KLi2AgBr4 [I-42m]
functional: r²SCAN+rVV10
mh* (ab plane): 17 m₀
hole effective mass along the c axis: 5.3 m₀

GdIrH6 [R-3m]
functional: r2SCAN meta-GGA
E above hull: 40 meV atom⁻¹
E_coh per atom: 3.67 eV/atom
mass per unit volume: 8.64 g cm⁻³
formation energy per atom including spin-orbit coupling: -0.523 eV/atom

Ti4CuInN2 [P-6m2]
functional: PET-OMat-S (machine-learned potential)
remark: without LO-TO splitting
highest phonon wavenumber at q = 0 (without LO–TO splitting): 583 cm^-1

Li2GeF6 [P42/mnm], electrons
functional: r²SCAN + SOC
maximum S²σ/τ at 600 K: 10 ×10¹⁰ W/(m K² s)
maximum S²σ/τ at 900 K: 17 ×10¹⁰ W/(m K² s)

double perovskite Sr2NdTaO6, V(Ta) defect, in the growth regime where the defect forms most readily
functional: r²SCAN with HSE06 band edges
defect formation energy at mid-gap: 4.71 eV

zinc-blende GaAs [F-43m]
functional: r2SCAN meta-GGA
root-mean-square displacement of Ga along one axis at 0 K: 0.043 Å
root-mean-square displacement of As along one axis at 0 K: 0.040 Å

Rb4Np3PuSe8 [R-3m]
functional: HSE06 hybrid DFT
theoretical VBM–CBM gap: 1.5 eV

CdS1−xSex (x = 0.9375)/AlSb (substrate: Zn0.5625Mg0.4375Te(110))
functional: HSE06 + SOC
valence-band edge of CdS0.0625Se0.9375 above that of AlSb: -1.154 eV
theoretical bandgap of CdS0.0625Se0.9375: 1.243 eV
theoretical bandgap of AlSb: 1.483 eV

zircon-type lutetium orthoarsenate, 600 K
functional: r2SCAN meta-GGA
size of cubic forces relative to harmonic forces in per cent for classical thermal motion: 20
Γ_4ph as a percentage of Γ_total for heat-carrying phonons: 9
percentage contribution of tunneling to thermal conductivity: 8

rhombohedral C3S
functional: r2SCAN meta-GGA
no: 1.743
n (E ∥ c): 1.744
expt.: refractive index 1.722 (hexagonal, at 589 nm, in the basal plane), refractive index 1.718 (hatrurite, at 589 nm, along c)

Hf2PdP2 [P63/mmc]
functional: r2SCAN meta-GGA
interband imaginary permittivity ε″ at 0.5 eV: 44
interband imaginary permittivity ε″ at 0.75 eV: 37
interband imaginary permittivity ε″ at 1 eV: 33
interband imaginary permittivity ε″ at 1.25 eV: 30
interband imaginary permittivity ε″ at 1.5 eV: 27
interband imaginary permittivity ε″ at 2 eV: 19

Pnnm CuSe2 (010)/C2/m BiS2 (110) interface
functional: r²SCAN+rVV10
minimum distance across the interface d_min: 3.10 Å
interface dipole potential: 0.33 eV